compound & space group & system & method & remark & result \\
\hline
Ni3Ge & I4/mmm & (101) surface, ending in half a plane of Ni over Ni and Ge & DFT (r2SCAN) & - & surface energy σ 2.1 J/m² \\
InRhO$_3$ & Pnma, orthorhombic & - & r2SCAN + SOC & The undoped crystal's own electrons and holes change the coefficient by 10 μV/K or more up to 10¹⁹ per cm³ at 900 K, and the second set's often at heavier doping and lower temperature too. Those values, of which some even have their sign reversed, hang on the gap, and on giving electrons and holes the same relaxation time. r2SCAN usually makes a gap too narrow. HSE06 gives these bands a gap of 2.17 eV & S$_a$ (undoped, 600 K) 179 uV/K; S$_a$ (undoped, 900 K) 252 uV/K; intrinsic Seebeck coefficient along the b axis at 600 K -707 uV/K; intrinsic Seebeck coefficient along the b axis at 900 K -551 uV/K; thermoelectric power of the undoped crystal parallel to the c axis at 600 K -160 uV/K; thermoelectric power of the undoped crystal parallel to the c axis at 900 K -63 uV/K \\